crystal; space group; case; method; remark; result; expt.
Fe–Zr–B amorphous alloy (72 at.% Fe, 11 at.% Zr and 17 at.% B); -; -; r2SCAN meta-GGA; a learned potential made the glass; "dens. 7.252 g/cm³; formation energy 0.001 eV atom⁻¹"; -
FeSb3(PO4)4; Pm, #6; -; r²SCAN+U; -; crystallographic density D_x 4.14 g/cm³; -
Mg3V2O8; Cmce; -; r2SCAN meta-GGA; -; "crystallographic density D_x 3.52 g/cm³; E_compound − E_competing phases -28 meV per atom; cohesive energy (E_coh) 5.70 eV atom⁻¹"; density 3.473 g/cm³ (orthorhombic, calculated from unit cell, X-ray)
a-Hf0.48Al0.4Zr0.12Ox; -; -; r²SCAN+rVV10; a learned potential made the glass; "dens. 7.001 g/cm³; modulus of elasticity 160.476 GPa; mean coordination of the cations 5.825; average bond length 2.020 Å; formation energy -3.538 eV atom⁻¹"; -
perovskite KZnF3; Pm-3m, #221; -; r2SCAN meta-GGA; -; "crystallographic density D_x 4.05 g/cm³; E_compound − E_competing phases -23 meV per atom; cohesive energy (E_coh) 3.83 eV atom⁻¹"; density 4.024 g/cm³ (cubic perovskite, 295 K, X-ray density)
amorphous Hf45Mg39Zr16 oxynitride with 7% N; -; -; r²SCAN+rVV10; a learned potential made the glass; mass density ρ_m 6.85 g/cm³; -
AlO(NO3); Pnma, #62; -; r2SCAN meta-GGA; -; "crystallographic density D_x 2.28 g/cm³; E_compound − E_competing phases 41 meV per atom; cohesive energy (E_coh) 4.72 eV atom⁻¹"; -
SrCa2Ga2Si2; Immm; -; r2SCAN meta-GGA; -; "crystallographic density D_x 3.51 g/cm³; E_compound − E_competing phases -3 meV per atom; cohesive energy (E_coh) 3.61 eV atom⁻¹; N(E_F) 0.23 per eV per atom"; -
yttrium magnesium tin oxide (Y2MgSnO6); P2_1/c, #14; non-spin-polarized; r²SCAN+U+rVV10; -; crystallographic density D_x 5.85 g/cm³; -
Li2Au2SeS; C2/m, #12; superlattice, 2/2 stacking; HSE06 hybrid DFT; -; "crystallographic density D_x 5.993 g/cm³; mean nearest-neighbor separation 2.403 Å; unit-cell edge length a 10.60 Å; b lattice parameter 4.630 Å; c 11.72 Å; β (conventional cell) 90.21 degrees"; -
PbBeGeO4; Cm; -; r2SCAN meta-GGA; -; "crystallographic density D_x 6.18 g/cm³; E_compound − E_competing phases 19 meV per atom; cohesive energy (E_coh) 5.13 eV atom⁻¹"; -
amorphous Ni65Hf16N10Co9; -; -; r2SCAN meta-GGA; a learned potential made the glass; mass density ρ_m 10.3 g/cm³; -
amorphous lanthanum-aluminum-oxygen (20 at.% La, 20 at.% Al and 60 at.% O); -; -; r²SCAN+rVV10; a learned potential made the glass; volumetric mass density 4.96 g/cm³; -
calcium manganese bismuth nitride (Ca5MnBi2N2); P4/mmm, #123; -; r²SCAN+rVV10; -; "crystallographic density D_x 5.35 g/cm³; cohesive energy (E_coh) 4.05 eV atom⁻¹"; -
Ti5Nb2Pt; I4/mmm; -; r2SCAN meta-GGA; -; crystallographic density D_x 7.74 g/cm³; -
a-Zr0.55Ta0.21Al0.17Lu0.07Ox; -; -; r²SCAN+rVV10; a learned potential made the glass; mass density ρ_m 6.09 g/cm³; -
a-Si-Y-La-O-N (cation ratio Si:Y:La = 63:24:13, N/(N+O) = 0.38); -; -; a learned potential; -; "dens. 3.976 g/cm³; atomic density 75.270 atoms/nm³; average cation CN 5.024"; -
TiPd2 intermetallic; I4/mmm, #139; -; r2SCAN meta-GGA; -; "crystallographic density D_x 9.47 g/cm³; E_compound − E_competing phases -6 meV per atom; cohesive energy (E_coh) 4.93 eV atom⁻¹; N(E_F) 0.65 per eV per atom"; -
nickel-yttrium amorphous alloy (50 at.% Ni and 50 at.% Y); -; -; r2SCAN meta-GGA; a learned potential made the glass; mass density ρ_m 6.03 g/cm³; -
LiGdTe2; R-3m; -; r2SCAN meta-GGA; -; "crystallographic density D_x 5.90 g/cm³; E_compound − E_competing phases -25 meV per atom; cohesive energy (E_coh) 4.04 eV atom⁻¹"; -
indium hafnium iodide (In2HfI6); R-3, #148; -; r²SCAN+rVV10; -; "crystallographic density D_x 5.42 g/cm³; E_compound − E_competing phases 12 meV per atom; cohesive energy (E_coh) 3.11 eV atom⁻¹"; -
AcCd2Ga2 intermetallic; I4/mmm, #139; -; r2SCAN meta-GGA; -; "crystallographic density D_x 8.32 g/cm³; E_compound − E_competing phases -27 meV per atom; cohesive energy (E_coh) 2.78 eV atom⁻¹; N(E_F) 0.26 per eV per atom"; -
Hf4VN4; I4/m; -; r2SCAN meta-GGA; -; crystallographic density D_x 12.3 g/cm³; -
a-Ta0.56La0.25Hf0.19Ox; -; -; r²SCAN+rVV10; a learned potential made the glass; "dens. 7.673 g/cm³; modulus of elasticity 91.513 GPa; mean coordination of the cations 6.219; average bond length 2.155 Å; formation energy -3.362 eV atom⁻¹"; -